cubic Er5Mg24 (I-43m, cubic); DFT-r2SCAN; shear modulus: 24.1 GPa; Young's modulus: 60.8 GPa; transverse contraction ratio: 0.26; density ρ: 3.37 g/cc; bulk modulus: 42.5 GPa; A^U: 0.29
monoclinic Na2Mn2Br7 (C2/m, monoclinic); r2SCAN+U+rVV10 shifted to the HSE06 gap; principal refractive index at 589 nm (22° from a): 1.08; refractive index for 589 nm light polarised parallel to the b-axis: 1.60; n at 589 nm along the indicatrix axis 27° from the crystallographic c axis: 1.60